Calculated properties

hybrid DFT (HSE06) run on copper tin telluride Cu2SnTe3 [Imm2], (100) surface plane, t_film = 8.6 Å (remark: doubtful: it includes the strain energy of another functional's geometry) finished: surface energy σ = 0.40 J/m^2